First-principles data

Q: What does Boltzmann equation in r2SCAN, with Sn's mass set to 195.1 give for PtSnO4 (space group I41md) (temperature: 300, mass of: Sn, mass: 195.1)?
A: The average lattice thermal conductivity at 300 K (BTE, r2SCAN) with the atomic mass of one element changed is 17.99 W/m·K, the lattice thermal conductivity along the most conductive direction at 300 K (BTE, r2SCAN, atomic mass of one element changed) is 22.41 W/m·K, the smallest principal component of the lattice thermal conductivity tensor at 300 K from the Boltzmann transport equation with r²SCAN and a modified mass for one element is 15.78 W/m·K, the lattice thermal conductivity anisotropy κ_max/κ_min at 300 K with one element's mass changed (BTE, r2SCAN) is 1.42, the mean phonon thermal conductivity of the isotopically pure crystal at 300 K from the Boltzmann transport equation in r2SCAN, with the mass of one element altered is 18.48 W/m·K and the r²SCAN BTE mode-averaged phonon linewidth normalized by frequency at 300 K with mass substitution on one element is 0.87 %.

Task: estimate the Boltzmann equation in r2SCAN+D4, with Ga's mass set to 130 result for GaAlSi2Se2 (space group P-3m1) (temperature: 300, mass of: Ga, mass: 130.0).
Answer: average lattice thermal conductivity at 300 K (BTE, r2SCAN) with the atomic mass of one element changed 17.53 W/m·K, lattice thermal conductivity along the most conductive direction at 300 K (BTE, r2SCAN, atomic mass of one element changed) 25.92 W/m·K, smallest principal component of the lattice thermal conductivity tensor at 300 K from the Boltzmann transport equation with r²SCAN and a modified mass for one element 0.74 W/m·K, lattice thermal conductivity anisotropy κ_max/κ_min at 300 K with one element's mass changed (BTE, r2SCAN) 35.01, mean phonon thermal conductivity of the isotopically pure crystal at 300 K from the Boltzmann transport equation in r2SCAN, with the mass of one element altered 19.28 W/m·K and r²SCAN BTE mode-averaged phonon linewidth normalized by frequency at 300 K with mass substitution on one element 0.51 %

Task: estimate the Boltzmann equation in r2SCAN, with P's mass set to 300 result for Ba3As2P (space group P-62m) (temperature: 300, mass of: P, mass: 300.0).
Answer: average lattice thermal conductivity at 300 K (BTE, r2SCAN) with the atomic mass of one element changed 1.37 W/m·K, lattice thermal conductivity along the most conductive direction at 300 K (BTE, r2SCAN, atomic mass of one element changed) 1.45 W/m·K, smallest principal component of the lattice thermal conductivity tensor at 300 K from the Boltzmann transport equation with r²SCAN and a modified mass for one element 1.33 W/m·K, lattice thermal conductivity anisotropy κ_max/κ_min at 300 K with one element's mass changed (BTE, r2SCAN) 1.09, mean phonon thermal conductivity of the isotopically pure crystal at 300 K from the Boltzmann transport equation in r2SCAN, with the mass of one element altered 1.37 W/m·K and r²SCAN BTE mode-averaged phonon linewidth normalized by frequency at 300 K with mass substitution on one element 2.28 %

Q: What does Boltzmann equation in r2SCAN, with Al's mass set to 142.4 give for Sr3Al3N5 (space group P-1) (temperature: 300, mass of: Al, mass: 142.4)?
A: The average lattice thermal conductivity at 300 K (BTE, r2SCAN) with the atomic mass of one element changed is 5.67 W/m·K, the lattice thermal conductivity along the most conductive direction at 300 K (BTE, r2SCAN, atomic mass of one element changed) is 6.77 W/m·K, the smallest principal component of the lattice thermal conductivity tensor at 300 K from the Boltzmann transport equation with r²SCAN and a modified mass for one element is 4.99 W/m·K, the lattice thermal conductivity anisotropy κ_max/κ_min at 300 K with one element's mass changed (BTE, r2SCAN) is 1.36, the mean phonon thermal conductivity of the isotopically pure crystal at 300 K from the Boltzmann transport equation in r2SCAN, with the mass of one element altered is 5.68 W/m·K and the r²SCAN BTE mode-averaged phonon linewidth normalized by frequency at 300 K with mass substitution on one element is 1.33 %.